DFT results

At the r²SCAN+U+rVV10 level, BiNiO6Y2 [P21] shows a net magnetic moment μ of 0.00 μB/atom.
At the r2SCAN level, Fe2Pt7 [P-31m] shows a net magnetic moment μ of 1.03 μB/atom.
At the r²SCAN+U level, Ti2O3F [Pmn21] shows a net magnetic moment μ of 0.17 μB/atom.
According to r²SCAN+rVV10, K2PuScTe4 [P2/m] has a net magnetic moment μ of 0.00 μB/atom.
According to r2SCAN, BaCuF6 [R-3m] has a net magnetic moment μ of 0.12 μB/atom.
At the r²SCAN+rVV10 level, PaPuSe4Th2 [P2/m] shows a net magnetic moment μ of 0.00 μB/atom.
At the r2SCAN level, Al16Ir11Re3 [Cmmm] shows a net magnetic moment μ of 0.00 μB/atom.
At the r²SCAN+U+rVV10 level, I5MnTl2 [P1] shows a net magnetic moment μ of 0.56 μB/atom.